{"formula": "AlGaP2", "sg": "Pmn2_1", "xc": "MACE-MPA-0 (machine-learned potential)", "energy of mixing from AlP and GaP in the P42/mnm structure [meV/atom]": 1.723}